DFT results

We ran HSE06 on Eu₂ScMoO₆ (space group P2₁/c) and found that its calculated Eg (direct) is 0.08 eV.
We ran r2SCAN+rVV10 on ZrRuI6 (space group P31m) and found that its calculated Eg (direct) is 1.38 eV and its bandgap calculated with spin–orbit coupling (SOC) is 1.34 eV.